Simulation summary

compound, space group, method, result
intermetallic TiCoPtGa, "I4̄m2, #119", PET-OMat-S (machine-learned potential), cell volume V 111.1 Å³; number of atoms in the cell 8
rubidium manganese chromium sulfide RbMnCrS₂, "Cmme, #67", DFT-r2SCAN, cell volume V (Z = 4) 444.0 Å³
cesium potassium iridium bromide Cs₂KIrBr₆, "Fm3̄m, #225", PBE0-1/3, unit-cell volume 1430 Å³; number of atoms in the cell 40
intermetallic YPdCd, "P6̄2m, #189", DFT-PBEsol, volume of the conventional unit cell (Z = 3) 187.7 Å³; volume per atom 20.86 Å³
tin oxide SnO, "P2₁3, #198", DFT-PBEsol, volume of the conventional unit cell 140.4 Å³; number of atoms in the cell 8
potassium nickel oxide KNiO₂, "I4̄2d, #122", DFT-r2SCAN, cell volume 235.8 Å³; number of atoms in the cell 16; volume per atom 14.74 Å³
Sn₂Mg₃S₄Se, "R3m, #160", DFT-PBEsol, unit cell volume (hexagonal axes) 792.0 Å³; number of formula units Z 3
Ca₂MgCdAs₂I₂, "P3m1, #156", DFT-HSE06, unit cell volume 253.0 Å³; number of formula units Z 1
intermetallic Ru₂Co₃Pd₂, "C2/m, #12", MACE-MPA-0 (machine-learned potential), conventional cell volume (Z = 2) 184.9 Å³; volume per atom 13.21 Å³
intermetallic VMn, "Pm3̄m, #221", DFT-PBEsol, unit cell volume (Z = 1) 22.82 Å³
Ga2GeTe4, I-4m2, DFT-r2SCAN, unit cell volume 384.2 Å³; number of atoms in the cell 14; volume per atom 27.44 Å³
intermetallic CuCo₇, "P4/mmm, #123", DFT-PBEsol, conventional cell volume 84.05 Å³; number of atoms in the cell 8
strontium zinc molybdenum oxide Sr₂ZnMoO₆, "Fm3̄m, #225", PET-OMat-S (machine-learned potential), conventional cell volume 515.2 Å³; number of atoms in the cell 40
hafnium titanium silicide HfTiSi₂, "Pmc2₁, #26", PET-OMat-S (machine-learned potential), unit-cell volume 129.1 Å³; number of formula units Z 2; volume per atom 16.14 Å³
In3GaSb4, P-43m, MACE-MPA-0 (machine-learned potential), unit cell volume 275.4 Å³; number of atoms in the cell 8; volume per atom 34.42 Å³
manganese tin bromide MnSn₂Br₆, "C2/m, #12", r2SCAN+U+rVV10, cell volume V (Z = 2) 530.8 Å³
indium tin silicide In₂Sn₃Si₂, "I4/mmm, #139", DFT-r2SCAN, unit cell volume 351.3 Å³; number of formula units Z 2
Ti3ZrO, Pm-3m, vdW-DF2, unit-cell volume 81.06 Å³; number of atoms in the cell 5; volume per atom 16.21 Å³
Sn₃GeS₄, "Cm, #8", rev-vdW-DF2, unit cell volume (16 atoms) 391.7 Å³
cadmium beryllium sulfide CdBe₃S₄, "P3m1, #156", WC, conventional cell volume (Z = 1) 132.4 Å³; volume per atom 16.55 Å³
CaZnAsCl, "R3̄m, #166", rVV10, unit-cell volume (hexagonal axes) 568.0 Å³; number of formula units Z 6
zinc aluminum telluride Zn₃Al₂Te₆, "R3, #146", DFT-PBEsol, unit cell volume (hexagonal axes) 969.4 Å³; number of atoms in the cell 33; volume per atom 29.38 Å³
ThAsBr, "Pmmn, #59", r2SCAN+rVV10, cell volume (Z = 2) 198.8 Å³
BaLaNO, "R3m, #160", DFT-HSE06, "cell volume V (hexagonal axes, 12 atoms) 237.4 Å³; volume per atom 19.78 Å³"